Computed values

GaSi2Ta5 in I4/mcm, neutral V_Ta (4-fold site), supercell size: 32 atoms, reference: pure elements | PET-OMat-S (machine-learned potential) | defect formation energy 3.05 eV
Y5Au2Sb in I4/mcm, neutral Y interstitial, 32-atom cell, from the pure elements | PBEsol | defect formation energy 3.06 eV
PtSe4Sn in P-3m1, neutral Pt_Se (next to 3 Sn), supercell size: 24 atoms, reference: pure elements | r²SCAN+rVV10 (remark: doubtful: it includes the strain energy of another functional's geometry) | defect formation energy 1.01 eV
C4NbTaTi2 in Pmmm, neutral V_Ti, supercell size: 32 atoms, reference: pure elements | OFR2 (remark: doubtful: it includes the strain energy of another functional's geometry) | defect formation energy 6.32 eV
Ir5Ti6 in Cmmm, neutral Ir_i, Ir-rich environment, 33 atoms per supercell | MACE-MPA-0 (machine-learned potential) (remark: doubtful) | defect formation energy -1.57 eV
Au2BaP4 in Fddd, neutral V_P, at the P-rich extreme | r2SCAN | defect formation energy 1.74 eV
Cd3Zn3S4Se2 in P-4m2, neutral S vacancy (site 2 of 2), 24-atom cell, from the pure elements | rev-vdW-DF2 (remark: doubtful: it includes the strain energy of another functional's geometry) | defect formation energy 2.66 eV
Ge4Ni4Sr3 in I-43m, neutral Ge_Ni, supercell size: 33 atoms, reference: pure elements | BEEF-vdW (remark: doubtful: it includes the strain energy of another functional's geometry) | defect formation energy 1.13 eV
SrHfO3 (strontium hafnate) in R-3, neutral V_O, supercell size: 30 atoms, reference: pure elements | HSE06 (remark: doubtful: it includes the strain energy of another functional's geometry) | defect formation energy 6.73 eV
La4Pt in I4/m, neutral C interstitial, 25-atom cell, from the pure elements | PBEsol | defect formation energy 0.11 eV
Ge4La3Pt2Zn2 in Immm, neutral V_Pt, at the Pt-rich extreme | r2SCAN | defect formation energy 2.26 eV
CaIn2SnTe4 in P2/m, neutral Ca_i, supercell size: 32 atoms, reference: pure elements | HSE06 (remark: doubtful: it includes the strain energy of another functional's geometry) | defect formation energy -1.47 eV
N2Sc3Sn in P63/mmc, neutral Sn_i, supercell size: 36 atoms, reference: pure elements | MACE-MPA-0 (machine-learned potential) | defect formation energy 4.66 eV
filled skutterudite Fe4LaSb12, neutral V_Fe, at the Fe-rich extreme | r2SCAN | defect formation energy 1.28 eV
Ag3KNa2P2 in R-3m, neutral V_Na, supercell size: 32 atoms, reference: pure elements | r2SCAN | defect formation energy 1.89 eV
GaAlN2 in Pmc21, neutral Al vacancy, Al-rich | r2SCAN | defect formation energy 9.49 eV
C2O6RbTl in R-3, neutral V_C, supercell size: 30 atoms, reference: pure elements | HSE06 | defect formation energy 6.31 eV
BaHfO9Si3 in P-6c2, neutral V_O, at the O-rich extreme | r2SCAN | defect formation energy 5.91 eV
Bi2O2Sr2Te3 in C2/m, neutral V_O, at the O-rich extreme | r²SCAN+rVV10 | defect formation energy 3.89 eV
B6Ba2MgO12 in R-3, neutral V_O, 18f (0.05, 0.22, 0.41), under oxygen-rich growth conditions | r2SCAN | defect formation energy 5.94 eV
HgMgSe2 in P3m1, neutral V_Mg, at the Mg-rich extreme | r²SCAN+rVV10 | defect formation energy 4.77 eV
Ga2YZn2 in P4/nmm, neutral V_Ga (4-fold site), supercell size: 30 atoms, reference: pure elements | r²SCAN+D3(BJ)-ATM | defect formation energy 1.28 eV
Hf2N5Ti2V in R-3m, neutral Hf_Ti, supercell size: 40 atoms, reference: pure elements | HSE06 (remark: doubtful: it includes the strain energy of another functional's geometry) | defect formation energy -0.58 eV
Hf3InRh4 in R-3m, neutral V_Rh (8-fold site), supercell size: 32 atoms, reference: pure elements | OFR2 (remark: doubtful: it includes the strain energy of another functional's geometry) | defect formation energy 1.53 eV